Computed values

| formula | space group | functional | remark | result |
|---|---|---|---|---|
| Ba3YRu2O9 | P-3m1, no. 164 | DFT-r2SCAN | - | total magnetic moment 5.00 μB/formula unit |
| CaGe2S2 | P-3m1 | DFT-r2SCAN | - | magnetic moment 0.00 μB per formula unit |
| Co3PdH | Pm-3m, no. 221 | DFT-PBE | - | magnetic moment 5.06 μB per formula unit |
| TiSnF6 | P-43m, no. 215 | DFT-r2SCAN | - | net moment per formula unit 0.00 μB |
| EuMg2Sb2 | P-3m1 | DFT-r2SCAN | - | magnetic moment 7.0 μB/formula unit |
| Cr6FeNi5 | Immm, no. 71 | SCAN+rVV10 | another spin order may be lower | M_tot per f.u. 21.80 μB |
| Sc2MoO6 | P321, no. 150 | r2SCAN+U | - | total spin moment 0.00 μB per formula unit |
| Ca3Al2O6 | I4/mmm | DFT-r2SCAN | - | net magnetic moment 0.00 μB/formula unit |
| BaSnS3 | Pnma, no. 62 | DFT-r2SCAN | - | magnetic moment 0.00 μB per formula unit |
| Sr5Ga6O14 | P21/c, no. 14 | r2SCAN+rVV10 | - | magnetic moment 0.00 μB per formula unit |
| BiNb2O6 | R3, no. 146 | DFT-r2SCAN | - | net moment 0.00 μB/formula unit |
| Rb6PbF12 | R-3 | DFT-r2SCAN | - | M_tot per f.u. 2.00 μB |
| Ta10CoIr | C2/m | TM | another spin order may be lower | total magnetic moment 0.76 μB/formula unit |
| Rb3NaNi2Cl9 | P-3m1, no. 164 | r2SCAN+U+rVV10 | - | total magnetic moment 3.0 μB/formula unit |
| Cu2Te | P-3m1, no. 164 | DFT-r2SCAN | - | net magnetic moment 0.00 μB per formula unit |
| W2Ir3Co3 | Pm, no. 6 | MVS | other calculations of this phase find no net moment | total spin moment per formula unit 3.20 μB |